First-principles data

Formula  Space group  System  Theory  Remark  Result
BaZrAs2  R3m  -  r2SCAN+rVV10  -  occupied As 4p band centre relative to E_F -2.22 eV
Li3Ba2SrP3  R32  -  r²SCAN  -  harmonic average of the effective mass of holes over crystal directions 0.278 m_0; highest phonon frequency at q = 0 for the cell used in the calculation 391.5 cm⁻¹; ΔH_mix relative to LiSrP (P-6m2) and LiBaP (P-6m2) 8.100 meV/atom
YGe3  Cmcm  -  r²SCAN  -  calculated VBM–CBM gap 0.00 eV
Ac2SiBr2  P-3m1  -  r2SCAN+rVV10  -  nearest-neighbour Ac–Si distance 3.18 Å; nearest-neighbour Ac–Br distance 3.20 Å
La2WN3  C2/m  neutral nitrogen vacancy  r²SCAN  -  net magnetic moment of the vacancy supercell relative to the pristine supercell 0.81 Bohr magnetons
amorphous Ge–Sb–Te–Se (23 at.% Ge, 18 at.% Sb, 48 at.% Te and 11 at.% Se)  -  -  r2SCAN+rVV10  a learned potential made the glass  density ρ 5.48 g cm⁻³
Mg5WIr6  Immm  -  r²SCAN  -  worst-axis resistivity scaling figure of merit ρ_0 × λ 15.8 ×10⁻¹⁶ Ω m²
LaRh2B2  Fddd  spin-orbit: if heavy  r²SCAN  -  Allen-Dynes logarithmic average frequency ω_ln (r2SCAN, any SOC correction included) 16.4 meV; clean-limit London penetration depth (r2SCAN, with any spin-orbit correction) 68 nm; intrinsic coherence length ξ_0 (r²SCAN, SOC-corrected where applicable) 414 nm; product λ⟨ω²⟩ of EPC constant and mean square phonon frequency in r2SCAN, with any SOC correction 414 meV²
Ba5Bi3O  I4/mcm  -  r2SCAN+rVV10  -  elastic shear modulus 20.2 GPa; elastic modulus (E) 49.0 GPa; Poisson ratio (ν) 0.22; density ρ 6.40 g cm⁻³; bulk modulus 28.8 GPa; Ranganathan–Ostoja-Starzewski anisotropy index 0.32
GaAl3AsSb3  P3m1  ε_biax = +1% in the (10-10) plane  r²SCAN  -  E(ε) − E(0) 2.093 meV/atom; mean in-plane stress σ_∥ (positive = tensile) 1.204 GPa
Hf6FeRh5  Cmmm  -  r²SCAN  -  nearest-neighbour Hf–Fe distance 2.78 Å; nearest-neighbour Hf–Rh distance 2.79 Å
SrRh2As2  I4/mmm  +3.6% uniaxial strain along [001]  CHGNet 0.3.0 (machine-learned potential)  -  volume per atom 20.6 Å3/atom